Simulation summary

Calculations on BiVO₃F (P2₁/c, monoclinic) with r2SCAN+U yield a total magnetic moment per atom of 0.17 μB/atom. Calculations on Ca4IrZn3 (Pmm2) with r2SCAN meta-GGA yield a CIELAB lightness L* of 81, a CIELAB red-green coordinate a* of 0.00, a b* of 4 and a CIELAB chroma C* of 4. With r2SCAN+D3(BJ)-ATM, we obtain for FrLaO₂ (P6₃/mmc, hexagonal) (using the FrYO₂ cell parameters) an ε(0) of 15.4. Calculations on boron substituting for carbon in Si₂(CN₂)N₂ (Aea2, orthorhombic) with r2SCAN with HSE06 band edges (remark: further charges may be stable) yield a zero-phonon line for electron capture in charge state 0 of 3.48 eV, an E_rel (e⁻ capture at q = 0) of 0.63 eV, an avg. phonon energy (e⁻ capture at q = 0) of 107 meV, a lower bound on the Huang–Rhys factor S for electron capture in charge state 0 of 5.9, a classical barrier for nonradiative electron capture in the 0 charge state of 3.20 eV and an emission maximum assuming radiative electron capture by a center of charge 0 of 2.85 eV.